Calculated properties

[a model fitted to full electron-phonon transport (PBEsol, on bands fitted to HSE06's)] RbNa2NbO4 [I-42m]: optimal orientation-averaged n-type S²σ from a model fitted to full e-ph matrix elements = 1.8 μW/(cm K²)
[a model fitted to full electron-phonon transport (PBEsol, on bands fitted to HSE06's)] stannite CuZn2GaSe4 [I-42m]: optimal orientation-averaged n-type S²σ from a model fitted to full e-ph matrix elements = 8.4 μW/(cm K²)
[a model fitted to full electron-phonon transport (PBEsol, on bands fitted to HSE06's)] Ba2CuBi [Fm-3m], carriers: electrons: optimal orientation-averaged n-type S²σ from a model fitted to full e-ph matrix elements = 95 μW/(cm K²)